First-principles data

MoSi8Ta2W (space group Cmm2) | PBEsol | unit-cell volume: 332.9 Å³ | number of atoms in the cell: 24 | volume per atom: 13.87 Å³
BiMg6NSb (space group F-43m) | LDA | cell volume V (Z = 4): 700.6 Å³ | volume per atom: 19.46 Å³